Calculated properties

crystal & symmetry & functional & total magnetic moment [μB/formula unit] \\
\hline
KCuCoS2 & Cccm & r²SCAN & 0.00 \\
NaSrCoH6 & F-43m & r²SCAN & 0.00 \\